DFT results

Calculations on Sr2NiF6 in P42/mnm with r2SCAN+U yield an electron density-of-states effective mass of 13 m₀, an electron effective density of states (Nc) at 300 K of 1.1e+21 cm^-3, a ΔE to next CB (same spin) of 0.00 eV, a ΔE from CBM to opposite-spin CBM of 0.16 eV, a m_h* of 42 m₀ and a hole DOS effective mass of 17 m₀. Calculations on C8H7CoN3OS2 in P-1 with r2SCAN+rVV10 yield a net magnetic moment μ of 0.00 Bohr magnetons per atom. Calculations on amorphous Hf0.85Si0.1Ta0.05O2.025 with r2SCAN+rVV10 (remark: a learned potential made the glass) yield a mass density (ρ) of 8.91 g cm⁻³. Calculations on LaOs4B4 in P42/n with r²SCAN yield a Drude plasma frequency of 2.16 eV, a Fermi velocity v_F (rms) of 1.80 ×10⁵ m/s, a ρλ of 20.7 ×10⁻¹⁶ Ω m², a minimum plasma frequency of 2.00 eV, a plasma frequency along the direction where it is highest of 2.45 eV and a ρλ along the most favorable axis of 16.2 ×10⁻¹⁶ Ω m².